Task: estimate the DFT (r2SCAN) result for monoclinic Co2GeP (P2_1/c, monoclinic).
Answer: Im ε_inter at ħω = 0.5 eV 24, Im ε_inter at ħω = 0.75 eV 17, Im ε_inter at ħω = 1 eV 16, Im ε_inter at ħω = 1.25 eV 24, Im ε_inter at ħω = 1.5 eV 31 and Im ε_inter at ħω = 2 eV 21

Task: estimate the DFT (PBEsol) result for tetragonal Al4AsS3 (I4/mmm, tetragonal).
Answer: elastic stiffness coefficient c33 165.8 GPa, elastic stiffness coefficient c44 27.00 GPa, highest Γ-point phonon frequency of the simulation cell 289.6 cm⁻¹, Poisson's ratio (Voigt–Reuss–Hill average) 0.309, longitudinal wave velocity of the polycrystalline aggregate 6.307 km s⁻¹ and shear sound speed (polycrystalline) 3.313 km s⁻¹